First-principles data

Compound & Space group & Theory & Result \\
\hline
Al2SeS & R3m & PBE+D3(BJ) & volume of the unit cell (hexagonal axes, 12 atoms) 275.5 Å³ \\
potassium silver antimonide K$_2$AgSb & No. 63 & DFT-r2SCAN & cell volume (16 atoms) 547.7 Å³ \\
Sr2Ca2Mg2SbAsP2 & Cm & DFT (LDA) & unit-cell volume 503.0 Å³; number of formula units Z 2; volume per atom 25.15 Å³ \\
Na4Ag & I41/a & DFT-r2SCAN & volume of the unit cell 644.4 Å³; number of formula units Z 4 \\